- trigonal Cd$_2$Mn$_2$SeTe$_3$ (No. 156), on the lattice of Cd2Zn2SeTe3: r2SCAN meta-GGA min. optical phonon freq. at Γ (imag. as negative) 21.82 cm^-1
- Zn0.75Cd0.25Te/MgSe0.6875Te0.3125 on GaSb(001): HSE06 + spin-orbit coupling conduction band offset E$_c$(MgSe$_{0.6875}$Te$_{0.3125}$) − E$_c$(Zn$_{0.75}$Cd$_{0.25}$Te) 0.020 eV, valence band offset E$_v$(Zn$_{0.75}$Cd$_{0.25}$Te) − E$_v$(MgSe$_{0.6875}$Te$_{0.3125}$) 1.103 eV, calculated energy gap of Zn$_{0.75}$Cd$_{0.25}$Te 1.725 eV, calculated energy gap of MgSe$_{0.6875}$Te$_{0.3125}$ 2.848 eV
- trigonal Li$_3$CmBi$_2$ (No. 164): HSE06 hybrid DFT calculated bandgap E$_g$ for a single spin orientation 0.97 eV
- hexagonal BaSi$_4$O$_9$ (No. 188), substitutional P on the Si site (P$_{\mathrm{Si}}$), site 6k at 0.45 0.03 0.25, in the growth that favours it most: r2SCAN with HSE06 band edges formation energy in the +1 charge state with the Fermi level at the valence band maximum -2.28 eV, formation energy in the -1 charge state with the Fermi level at the valence band maximum 7.37 eV
- monoclinic CsTaOCl$_4$ (No. 5): r2SCAN+rVV10 electron effective mass m$_e$* at 8° from the (001) normal 1.3 m₀, m$_e$* along b 3.5 m₀, electron effective mass along a direction 8° from [100] 8.5 m₀
- cubic MgZnY$_4$O$_8$ (No. 216): r2SCAN+D3(BJ) conduction-band effective mass 0.45 m₀
- Pm$\bar{3}$m Ni$_3$Ge (110) deposited on Fm$\bar{3}$m PbTe (100): r2SCAN+rVV10 minimum atom–atom distance between film and substrate 2.45 Å
- m-zirconium dioxide, C-F pair (C$_{\mathrm{O}}$–F$_{\mathrm{O}}$): HSE06 hybrid DFT metastable E(0/-1) - E$_{VBM}$ 2.38 eV, metastable E$_{CBM}$ - E(0/-1) 2.83 eV
- tetragonal germanium(IV) sulfide (No. 122), substitutional Au on the Ge site (Au$_{\mathrm{Ge}}$), 1 in 10: MS2 net spin magnetic moment per cell 1 μB, maximum local spin moment 0.111 μB
- BAl3P2As2 (Cmm2): rev-vdW-DF2 calculated band gap 0.7 eV
- Cu2FeInSe4 (I-42m): r2SCAN meta-GGA cell volume per atom 23 Å³/atom
- cubic Mo$_2$Co$_{21}$B$_6$ (No. 225): r2SCAN meta-GGA d ln M/d ln V 1.54, bulk modulus B 252 GPa